| Crystal | Space group | Case | Functional | Remark | Result | measured |
|---|---|---|---|---|---|---|
| AgCuIn2Se4 | I-4 | +3% shear strain between [001] and [100] | PET-OMAD-S (machine-learned potential) | - | frequency of the lowest Γ-point optical mode (negative values denote imaginary frequencies) 34.70 cm⁻¹ | - |
| orthorhombic PbZrO3(001)/monoclinic Ga2O3(100) interface | - | - | r2SCAN+rVV10 | - | work of interfacial separation 1.74 J m⁻²; shortest interatomic distance across the interface 1.94 angstrom; dipole potential step across the interface -1.13 eV | - |
| CrPRu | Pnma, No. 62 | - | r2SCANh | - | net magnetization 0.00 μB per atom | - |
| IrRh2Y3Zn3 | P-62m, No. 189 | - | DFT (r2SCAN) | - | elastic shear modulus 38.0 GPa; Young's modulus 102 GPa; lateral contraction ratio ν 0.35; crystal density 8.44 g/cc; hydrostatic bulk modulus 111 GPa; universal anisotropy index A^U 0.27 | - |
| As4CuZr2 | P-4m2, No. 115 | - | TASK | - | average DOS within approximately ±0.2 eV of the Fermi level 0.175 states/eV per atom | - |
| BrCs2F5KMo | I4mm, No. 107 | (001) plane strained biaxially by +3% | DFT (PBEsol) | without LO-TO splitting | ω_max(Γ) 471 cm⁻¹ | - |
| BaCuLaO6Ti | Pmma, No. 51 | - | DFT (r2SCAN) | - | energy above the convex hull 25 meV/atom; cohesive energy 5.97 eV/atom; crystal density 6.65 g/cc | - |
| AlMg5Sc2 | Amm2, No. 38 | - | DFT (r2SCAN) | - | number of 3d electrons per scandium atom in filled states 2.2; DOS-weighted average of E − E_F over occupied Sc 3d states -1.08 eV; number of 3p electrons per aluminum atom in filled states 3.3; DOS-weighted average of E − E_F over occupied Al 3p states -2.21 eV | - |
| Ca2BiGaO6 | P21/c | at 300 K | DFT (r2SCAN) | - | κ_L,a 3.8 W/m-K; b-axis lattice thermal conductivity 3.8 W/m-K; LTC along the c-axis 3.9 W/m-K | - |
| AsScTe3 | C2/m, No. 12 | temperature: 600, bands: hse06, carriers: holes, doping: 19 | AMSET without the carriers' screening of phonons (r2SCAN's bands fitted to HSE06's, with spin-orbit coupling) | - | AMSET-predicted Seebeck coefficient α at n_h = 10¹⁹ cm⁻³ and T = 600 K 291 uV/K; AMSET power factor S²σ at optimal hole doping at 600 K 10.4 μW/(cm K²); AMSET best-axis power factor S²σ at optimal hole doping at 600 K 29.7 μW/(cm K²); p-type power factor anisotropy at 600 K (AMSET, best-axis peak over worst-axis value at the same doping) 19.4; figure of merit zT at 600 K and optimal hole doping, using an assumed value of κ_l 0.44 | - |
| 15R-silicon carbide | R3m, No. 160 | +1.6% [11-20] uniaxial strain, lateral dimensions fixed | Tersoff (force field) | without LO-TO splitting | ω_max(Γ) 962 cm⁻¹ | unstrained SiC (15R, R3m): highest zone-centre phonon 965 cm⁻¹ (Raman) |
| cadmium germanium nitride | Pna21, No. 33 | light: 520, lifetime: 1, gap: HSE06, bands: semilocal | HSE06, with r2SCAN's spin-orbit correction | - | computed band-gap energy (E_g) in the PV cell 2.30 eV | - |
| Al4ScW2 | I4/mmm, No. 139 | - | DFT (r2SCAN) | - | Drude plasma energy ħΩ_p 3.91 eV; RMS Fermi velocity 4.91 ×10⁵ m/s; bulk resistivity × electron mean free path 16.6 ×10⁻¹⁶ Ω m²; plasma frequency along the direction where it is lowest 3.22 eV; maximum Drude plasma frequency 4.21 eV; resistivity scaling figure of merit ρλ for the best axis 14.0 ×10⁻¹⁶ Ω m² | - |
| FeY2Zn | P4/mmm, No. 123 | - | DFT (r2SCAN) | - | Y-site V_zz -0.40 ×10²¹ V/m²; EFG asymmetry parameter η at the Y site 0.00; Fe-site V_zz -8.14 ×10²¹ V/m²; EFG asymmetry parameter η at the Fe site 0.00; Zn-site V_zz -1.63 ×10²¹ V/m²; EFG asymmetry parameter η at the Zn site 0.00 | - |
| Cu6SnO8 | Fm-3m | - | DFT (PBEsol) | - | V/N 12.7 Å³ per atom | - |
| Rb3Er3PaS8 | R-3m | - | hybrid DFT (HSE06) | 4f levels left out | computed smallest direct gap 1.87 eV | - |